Q: What does r²SCAN give for Pt5TlP (P4/mmm)?
A: The magnetic moment per atom is 0.00 μ_B/atom.

Q: What does r2SCAN+rVV10 give for CuIn2Se3Br (P1)?
A: The magnetic moment per atom is 0.00 μ_B/atom.

Q: What does r2SCAN+rVV10 give for hexagonal CdTe?
A: The magnetic moment per atom is 0.00 μ_B/atom.

Task: estimate the r2SCAN+rVV10 result for K4Ru3Cl12 (R-3m).
Answer: magnetic moment per atom 0.00 μ_B/atom

Q: What does r²SCAN give for Sr3Ti2RuO9 (P-3m1)?
A: The magnetic moment per atom is 0.13 μ_B/atom.

Q: What does HSE06 give for Fe2OSe (I-4m2) (remark: not the ground state)?
A: The magnetic moment per atom is 1.89 μ_B/atom.

Q: What does optB86b-vdW+U give for MnHg2Te3 (Cm)?
A: The magnetic moment per atom is 0.00 μ_B/atom.

Task: estimate the r²SCAN result for MgPt2TiO4 (C2/m).
Answer: magnetic moment per atom 0.00 μ_B/atom

Q: What does r²SCAN give for CrTiN2 (R-3m)?
A: The magnetic moment per atom is 0.51 μ_B/atom.

Task: estimate the r2SCAN+rVV10 result for LiTlAl2Te4 (I422).
Answer: magnetic moment per atom 0.00 μ_B/atom

Task: estimate the r2SCAN+rVV10 result for Tl3Y2Br9 (P-3m1).
Answer: magnetic moment per atom 0.00 μ_B/atom

Q: What does r²SCAN give for MgVPt2 (P4/mmm)?
A: The magnetic moment per atom is 0.00 μ_B/atom.